Calculated properties

At the r2SCAN level, NaNbO$_2$F$_2$ (P2$_1$/c) shows an energy above hull (E$_{hull}$) of 0.0 meV/atom, a cohesive energy (E$_{coh}$) of 5.58 eV/atom and a ρ of 3.88 g/cm3.

At the BSE on r2SCAN level, SrNb$_2$O$_4$ (Pbcm) shows an O K-edge linear dichroism of 1.39 Mb and a redshift of the first oxygen K-edge peak from the conduction band onset by the Bethe-Salpeter equation of 0.1 eV.

According to r2SCAN, La$_3$LuCo$_4$Sn$_2$ (Amm2) (P = 4.5 GPa) (remark: doubtful: it relaxed to a cell whose proportions differ from the given one's by over 8%) has a volume of 20.9 Å^3/atom.

At the r2SCAN level, Y$_4$Ir$_2$Cu (R$\bar{3}$m) shows a Fermi-level DOS projected onto Y 4d orbitals (per eV per Y atom) of 0.73, a Fermi-level DOS projected onto Ir 5d orbitals (per eV per Ir atom) of 0.19 and a Fermi-level DOS projected onto Cu 3d orbitals (per eV per Cu atom) of 0.12.